First-principles data

Compound  Symmetry  System  Functional  Result
Au2BrCl  I4_1md  temperature: 300, doping: 19  r²SCAN  conductivity effective mass m*_c for 10¹⁹ cm⁻³ n-type doping at room temperature 0.21 m₀; N_v*K* (n-type, 10¹⁹ cm⁻³, 300 K) 0.9; n-type PF_max (best axis, 300 K, τ = 10 fs) 1.9 μW/(cm K²); conductivity effective mass m*_c for 10¹⁹ cm⁻³ p-type doping at room temperature 0.63 m₀; Fermi surface complexity factor at a hole concentration of 10¹⁹ cm⁻³ and 300 K 1.9; (S²σ)_max for hole doping along the highest-PF axis (CRTA, τ = 10 fs, T = 300 K) 13.2 μW/(cm K²)
InTiTaO6  P4_2nm  temperature: 300, doping: 19  r2SCAN with spin-orbit coupling  conductivity effective mass m*_c for 10¹⁹ cm⁻³ n-type doping at room temperature 1.72 m₀; maximum n-type power factor at room temperature (τ = 10 fs) 9.7 μW/(cm K²); n-type PF_max (best axis, 300 K, τ = 10 fs) 12.3 μW/(cm K²); conductivity effective mass m*_c for 10¹⁹ cm⁻³ p-type doping at room temperature 1.90 m₀; peak thermoelectric power factor (PF) for holes at room temperature with a constant relaxation time of 10 fs 5.5 μW/(cm K²); (S²σ)_max for hole doping along the highest-PF axis (CRTA, τ = 10 fs, T = 300 K) 6.1 μW/(cm K²)